First-principles data

At the r2SCAN meta-GGA level, the Zr-Ta-Fe compound Zr$_4$TaFe$_5$ in P4/mmm shows a free-carrier plasma frequency of 3.14 eV, a Fermi velocity v$_F$ (rms) of 3.58 ×10⁵ m/s, a ρ$_{0λ}$ product of 19.1 ×10⁻¹⁶ Ω m², a smallest intraband plasma frequency of 2.65 eV, a maximum plasma frequency of 3.36 eV and a ρλ product along the best axis of 16.8 ×10⁻¹⁶ Ω m². At the r2SCAN meta-GGA level, La5Cu2Sn in I4/mcm shows a magnetic moment of 0.14 Bohr magnetons per atom. At the SevenNet-l3i5 (machine-learned potential) level, the Mn-Pt-Pd-Co compound MnPt$_2$PdCo$_2$ in P4mm shows a shear modulus (VRH average) of 66.56 GPa, a modulus of elasticity (Hill average) of 181.1 GPa, a C$_{11}$ of 337.3 GPa, a C$_{12}$ of 104.2 GPa, a C$_{13}$ of 198.6 GPa and a C$_{33}$ of 269.9 GPa. At the r2SCAN+rVV10 level, C$_8$H$_9$F$_2$N$_3$O$_4$ in P2$_1$ shows a nearest-neighbour bond length d(H–O) of 0.97 Å, a nearest-neighbour bond length d(H–N) of 1.03 Å, a nearest-neighbour bond length d(C–H) of 1.08 Å, a nearest-neighbour bond length d(C–O) of 1.22 Å, a nearest-neighbour bond length d(C–N) of 1.29 Å and a shortest N–N distance of 1.34 Å. At the r2SCAN meta-GGA level, LaY4Cu5 in P4/mmm shows a free-carrier plasma frequency of 4.80 eV, a Fermi velocity v$_F$ (rms) of 5.58 ×10⁵ m/s, a ρ$_{0λ}$ product of 12.3 ×10⁻¹⁶ Ω m², a smallest intraband plasma frequency of 3.93 eV, a maximum plasma frequency of 5.18 eV and a ρλ product along the best axis of 10.6 ×10⁻¹⁶ Ω m². According to r2SCAN with HSE06 band edges, Cl$_{\mathrm{S}}$ in ordered MgSe$_{0.2}$S$_{0.8}$ in I4/mmm (4e (0, 0, 0.1)) has a (0/+1) defect level above the top of the valence band of 3.50 eV and a (0/+1) defect level below the bottom of the conduction band of 0.02 eV. According to r2SCAN meta-GGA, the V-Ni-Rh compound V$_2$Ni$_2$Rh in C2/m has a G of 86.8 GPa, a Young's modulus of 230 GPa, a Poisson ratio of 0.33, a theoretical density of 8.76 g/cm3, a bulk modulus under hydrostatic loading of 222 GPa and a universal anisotropy factor A$_U$ of 1.2. According to r2SCAN meta-GGA, Ba2GeSi3 in Pnma has a formation energy per atom of -0.49 eV atom⁻¹.